Calculated properties

- BaCaGe2O6 (space group Fm-3m), on the lattice of BaSrGe2O6: MACE-MPA-0 (machine-learned potential) (remark: without LO-TO splitting) top optical phonon 659 cm⁻¹
- YIr on Ge(110): r2SCAN meta-GGA interface energy -0.75 J/m²
- HfZrSnSe6 (hafnium zirconium tin selenide) (space group P312), biaxially strained by -1.5% in the (0001) plane: r2SCAN+D3(BJ) volume 25.5 Å³ per atom
- BaTa2O6 (barium tantalum oxide) (space group C2/m): r2SCANh electronic permittivity 3.53, lowest optical vibration at Γ 81 cm⁻¹, highest vibration at Γ, with the longitudinal shift 893 cm⁻¹
- K3Ag3As2 (potassium silver arsenide) (space group R-3m), Ag_{i} defect, under the most favorable growth conditions for the defect: r2SCAN+rVV10 with HSE06 band edges formation energy with Fermi level in mid gap 1.54 eV
- ScSeS (space group C2/m), for T = 300 K: r2SCAN meta-GGA lattice thermal conductivity within one 100 nm grain (a) 1.3 W/(m K), lattice thermal conductivity within one 100 nm grain (b) 6.0 W/(m K), lattice thermal conductivity within one 100 nm grain (c) 6.9 W/(m K)
- Mn3ZnGe2 (manganese zinc germanide) (space group P6/mmm): HSE03 net moment 1.45 μB per atom
- CdVO3Cl (space group Pnma): r2SCAN meta-GGA nearest neighbours (V–O) 1.62 Å, nearest neighbours (Cd–O) 2.25 Å, nearest neighbours (Cd–Cl) 2.61 Å
- LuRu3O9 (lutetium ruthenium oxide) (space group P2_1/m): r2SCAN meta-GGA nearest neighbours (Ru–O) 1.82 Å, nearest neighbours (Lu–O) 2.22 Å
- monoclinic AlNbO4 (space group C2/m): r2SCAN meta-GGA Frohlich binding (hole) 403 meV, Frohlich binding (electron) 284 meV
- KUWO6 (potassium uranium tungsten oxide) (space group Imma): r2SCAN+U nearest neighbours (W–O) 1.91 Å, nearest neighbours (U–O) 2.12 Å, nearest neighbours (K–O) 2.92 Å
- Hf-Pd compound HfPd (space group Cmcm): r2SCAN meta-GGA interband ε2 (3 eV) 9.6, interband ε2 (5 eV) 11